| Formula | Theory | Remark | Wavenumber of the lowest-lying optical phonon at the Brillouin zone centre (negative if imaginary) [cm⁻¹] |
|---|---|---|---|
| rhombohedral O3V2 | PBEsol | doubtful | 228.5 |